Simulation summary

Ti3Sb4 [C2/m]; r2SCAN+rVV10; net magnetic moment: 0.00 μB per formula unit
K2La3Co8Ge8 [I4/mmm]; r2SCAN+rVV10; total spin moment: 0.00 μB per formula unit
Sr2ScTaN4 [P2/m]; HSE06; magnetic moment per formula unit: 0.00 μB
LiReN2 [P63/mmc]; r²SCAN; net moment: 0.00 μB/formula unit
Sr2W2N5 [Ima2]; r²SCAN; total magnetic moment per formula unit: 0.00 μB
potassium sulfide (K2S) [Fm-3m]; HSE06; total magnetic moment: 0.00 μB/formula unit
MoAu5 [Cmmm]; LDA (remark: not the ground state); total spin moment: 0.83 μB per formula unit
ScMnPb [P63/mmc]; r²SCAN (remark: another spin order may be lower); net magnetic moment: 3.17 μB per formula unit
Ta4BeAl [P4/mcc]; r²SCAN; total spin moment per formula unit: 0.00 μB
BiMn2InO6 [R3]; PBE; magnetic moment per formula unit: 8.0 μB
SbTeSe [C2/m]; r2SCAN+rVV10; total spin moment: 0.00 μB/formula unit
VMnIrNi [Pmmm]; r²SCAN (remark: doubtful); total magnetic moment: 2.43 μB per formula unit
BaSrCuSi2O7 [P21]; LDA (remark: another spin order may be lower); total magnetic moment per formula unit: 1.00 μB
LiScO2 [I41/amd]; r²SCAN; magnetic moment: 0.00 μB per formula unit
ZrVS2Se2 [P-3m1]; vdW-DF (remark: another spin order may be lower); total spin moment: 1.07 μB/formula unit
TlAgUS3 [Cmcm]; r2SCAN+rVV10; total magnetization per formula unit: 2.00 μ_B
Ta5CrC6 [C2/m]; PBEsol (remark: another spin order may be lower); magnetic moment per formula unit: 1.81 μB
NaMn4AsSe3 [P1]; r2SCAN+rVV10; magnetic moment: 0.00 μB per formula unit
ThAl4C4 [P-3m1]; r²SCAN; total magnetic moment: 0.00 μB per formula unit
calcium sulfate (CaSO4) [I-42m]; r²SCAN; total spin moment: 0.00 μB per formula unit
cesium dibromochloride (CsBr2Cl) [Pnma]; r2SCAN+rVV10; total magnetization per formula unit: 0.00 μ_B
SnMoO4 [C2]; r²SCAN; total magnetic moment per formula unit: 0.00 μB
FePd4Co4 [C2/m]; r²SCAN (remark: another spin order may be lower); magnetic moment: 12.32 μB/formula unit
Fe2Co3Si [P-3m1]; HSEsol; total magnetization per formula unit: 11.00 μ_B